SG4 predicts that Sc2AlGa (Amm2) has a volume of the unit cell of 155.1 Å³ and a number of formula units Z of 2.
r2SCAN gives Ce2Rh3Si5 (Ibam) a volume of the unit cell (Z = 4) of 676.4 Å³.
PBE predicts that K2WCuF6 (Fm-3m) (remark: doubtful) has a volume of the unit cell (Z = 4) of 636.3 Å³.
LAK gives K2RbSbCl6 (Fm-3m) a volume of the unit cell (Z = 4) of 1468 Å³ and a volume per atom of 36.71 Å³.
revTPSS predicts that chalcopyrite CuInS2 (I-42d) has a volume of the unit cell of 340.8 Å³, a number of atoms in the cell of 16 and a volume per atom of 21.30 Å³.
HSE06 predicts that AgCdVSO3 (P1) has a volume of the unit cell (Z = 1) of 133.9 Å³.
PBEsol predicts that AgCd4O4 (I4/m) has a volume of the unit cell of 258.3 Å³ and a number of formula units Z of 2.
SevenNet-l3i5 (machine-learned potential) gives Zr3TiO6S2 (Pm) a volume of the unit cell of 177.4 Å³ and a number of atoms in the cell of 12.
PBEsol+D3(BJ) gives CuPt-ordered InAlP2 (R3m) a volume of the unit cell (hexagonal axes) of 270.8 Å³ and a number of atoms in the cell of 12.
rVV10 predicts that AlP (P63/mmc) has a volume of the unit cell (4 atoms) of 105.6 Å³.
PBEsol predicts that hcp Co (P6_3/mmc) has a volume of the unit cell of 20.75 Å³ and a number of atoms in the cell of 2.
MACE-MPA-0 (machine-learned potential) predicts that TaCd12 (Im-3) has a volume of the unit cell of 593.6 Å³, a number of formula units Z of 2 and a volume per atom of 22.83 Å³.
r²SCAN+D3(BJ)-ATM+SOC gives LaGeI (P-3m1) a volume of the unit cell of 196.3 Å³ and a number of formula units Z of 2.
PBEsol gives Li3BiSe4 (Cmmm) a volume of the unit cell (Z = 2) of 325.8 Å³.
r2SCAN gives Sc4PdPt3Sb4 (P-43m) a volume of the unit cell (Z = 1) of 256.1 Å³.
HSE06 predicts that Ni2Ga2Pb (P-3m1) has a volume of the unit cell (5 atoms) of 80.58 Å³ and a volume per atom of 16.12 Å³.
PBEsol gives In2AsSb (P-4m2) a volume of the unit cell of 97.45 Å³ and a number of formula units Z of 1.
PBE gives YGa2N3 (Immm) a volume of the unit cell of 139.2 Å³, a number of formula units Z of 2 and a volume per atom of 11.60 Å³.
PBE predicts that Mo has a volume of the unit cell of 31.48 Å³, a number of atoms in the cell of 2 and a volume per atom of 15.74 Å³.
PBEsol gives ZnC4H4SeS3 (P1) a volume of the unit cell (13 atoms) of 218.3 Å³.
PBE predicts that VBO3 (P-1) has a volume of the unit cell (Z = 4) of 162.8 Å³.
r²SCAN+U predicts that K2Cu3Ge5O14 (P-1) has a volume of the unit cell (24 atoms) of 325.0 Å³.
PBEsol gives pyrophanite (TiMnO3) (remark: not the ground state) a volume of the unit cell (hexagonal axes, 30 atoms) of 315.6 Å³.
PET-MAD-S 1.6 (machine-learned potential) predicts that B4N3P (Cm) has a volume of the unit cell (16 atoms) of 117.9 Å³.
PBEsol predicts that Rb2NaMnH6 (P-3m1) has a volume of the unit cell of 172.2 Å³, a number of atoms in the cell of 10 and a volume per atom of 17.22 Å³.
WC gives Ba3O2Se (P-3m1) a volume of the unit cell of 149.8 Å³, a number of atoms in the cell of 6 and a volume per atom of 24.97 Å³.
LDA predicts that MgScCu4 (F-43m) has a volume of the unit cell of 329.9 Å³, a number of formula units Z of 4 and a volume per atom of 13.74 Å³.
r²SCAN+rVV10 gives Tl2CuRhBr6 (Fm-3m) a volume of the unit cell of 1049 Å³ and a number of formula units Z of 4.
PBE predicts that PdAu6AgIn2 (P3m1) has a volume of the unit cell (10 atoms) of 206.8 Å³.
PBEsol predicts that Cs6AgAu3I2 (I4mm) has a volume of the unit cell of 962.2 Å³ and a number of formula units Z of 2.
PBEsol predicts that HfZrN2 (Amm2) has a volume of the unit cell of 92.54 Å³, a number of formula units Z of 2 and a volume per atom of 11.57 Å³.
BLYP gives hexagonal close-packed Ti a volume of the unit cell of 35.58 Å³ and a number of atoms in the cell of 2.